r²SCAN+SOC predicts that AgKCl<sub>2</sub> (Cmcm, #63) has a valence spin splitting of 0.00 meV, a valence spin splitting coefficient α of 0.00 eV Å, a conduction spin splitting of 0.00 meV and a conduction spin splitting coefficient α of 0.00 eV Å.